According to DFT-LDA, half-Heusler LiInGe (space group F-43m) has a volume of the conventional unit cell of 239.2 Å³, a number of formula units Z of 4 and a volume per atom of 19.94 Å³.